1. Fe$_{4}$O$_{3}$F$_{5}$ (Cm): r2SCAN+U calculated band gap 1.1 eV
2. Ca$_{2}$InRuO$_{6}$ (calcium indium ruthenium oxide) (P2$_{1}$/c): HSE06 hybrid DFT calculated band gap 2.5 eV
3. AgInTeS (I2$_{1}$2$_{1}$2$_{1}$): HSE06 hybrid DFT calculated band gap 1.2 eV
4. C$_{16}$H$_{16}$N$_{2}$O$_{2}$S$_{2}$ (C2/c): HSE06 hybrid DFT calculated band gap 4.8 eV